DFT results

crystal	symmetry	theory	result
MnNi3Al2	P-3m1	DFT (r2SCAN)	cell volume (6 atoms) 71.28 Å³; volume per atom 11.88 Å³
ZnGeN₂	Pna2₁	DFT (r2SCAN)	cell volume (32 atoms) 362.6 Å³; volume per atom 11.33 Å³
Nb₅V₃Au₄	P1	DFT (r2SCAN)	volume of the unit cell (12 atoms) 200.2 Å³; volume per atom 16.69 Å³
dolomite-type SrB₂SnO₆	R3̄	DFT (PBE)	volume of the conventional unit cell (hexagonal axes, 30 atoms) 370.4 Å³
Ba₂SSe	R3̄m	DFT (r2SCAN)	unit cell volume (hexagonal axes) 418.1 Å³; number of formula units Z 3
PrCuO₃	R3̄c	PET-OMat-S (machine-learned potential)	cell volume V (hexagonal axes, Z = 6) 348.2 Å³
Y2MnPt4As3	P-4m2	DFT (PBEsol)	unit-cell volume 180.7 Å³; number of formula units Z 1
fcc In	-	DFT (r2SCAN)	volume of the conventional unit cell 104.6 Å³; number of atoms in the cell 4